## tungsten dinitride (WN<sub>2</sub>) in #181
r2SCANh results
total magnetic moment: 0.00 μB/formula unit

## ErPdCu<sub>4</sub> in #216
WC results
remark: other calculations of this phase find no net moment
net magnetic moment: 2.52 μB/formula unit

## CdS2V2O10 in Fddd
DFT (r2SCAN) results
remark: another spin order may be lower
total magnetic moment: 3.77 μB per formula unit

## magnesioferrite (magnesium ferrite)
DFT (PBE) results
remark: not the ground state
magnetic moment per formula unit: 9.51 μB

## FeCoPtNi in R3m
DFT (PBE) results
remark: another spin order may be lower
magnetic moment: 5.36 μB per formula unit

## Bi<sub>3</sub>O<sub>2</sub>S<sub>2</sub>Cl in #107
r2SCAN+rVV10 results
total magnetic moment per formula unit: 0.00 μ_B

## GaCrSiO5 in Pnma
DFT (r2SCAN) results
total spin moment: 0.00 μB per formula unit

## MnNiPdZn<sub>2</sub> in #10
DFT (r2SCAN) results
magnetic moment per formula unit: 3.9 μB

## CuScSnS3 in Pnma
hybrid DFT (HSE06) results
total spin moment per formula unit: 0.00 μB

## HoRhCuSi2 in I-4m2
DFT (r2SCAN) results
remark: 4f moments left out
magnetic moment: 0.00 μB per formula unit

## LaVSe<sub>2</sub>Te<sub>2</sub> in #187
PBE+D3(BJ) results
remark: another spin order may be lower
magnetic moment per formula unit: 2.01 μB

## NbMoMn<sub>3</sub>P<sub>5</sub> in #58
r2SCAN+rVV10 results
net magnetic moment: 0.00 μB/formula unit

## K<sub>2</sub>GeH<sub>6</sub> in #225
DFT (r2SCAN) results
total magnetic moment per formula unit: 0.00 μ_B

## CaGdAgS<sub>3</sub> in #12
DFT (r2SCAN) results
net magnetic moment: 0.00 μB per formula unit

## CoMg<sub>3</sub>ZnO<sub>5</sub> in #44
DFT (PBE) results
remark: another spin order may be lower
magnetic moment per formula unit: 2.99 μB

## RbNaCoMnSe<sub>3</sub> in #12
hybrid DFT (HSE06) results
total magnetic moment per formula unit: 0.00 μ_B

## Mn2Ir3Al in Cmmm
DFT (r2SCAN) results
net magnetic moment: 0.00 μB/formula unit

## monoclinic InGaO<sub>3</sub> in #12
DFT (r2SCAN) results
magnetic moment per formula unit: 0.00 μB

## Co<sub>3</sub>Pt<sub>3</sub>NiSn in #38
DFT (PBEsol) results
remark: another spin order may be lower
net moment per formula unit: 6.25 μB

## LaIr<sub>2</sub>B<sub>2</sub> in #70
r2SCAN+rVV10 results
magnetic moment: 0.00 μB per formula unit

## Ca<sub>3</sub>VO<sub>4</sub> in #221
hybrid DFT (HSE06) results
magnetic moment: 0.00 μB per formula unit

## SnV<sub>3</sub>O<sub>9</sub> in #9
r2SCAN+U results
total magnetic moment: 1.00 μB/formula unit

## BeSO<sub>4</sub>·H<sub>2</sub>O in #9
DFT (PBE) results
total magnetic moment per formula unit: 0.00 μ_B

## CoZnSn<sub>2</sub>O<sub>6</sub> in #146
BEEF-vdW results
remark: another spin order may be lower
magnetic moment per formula unit: 3.01 μB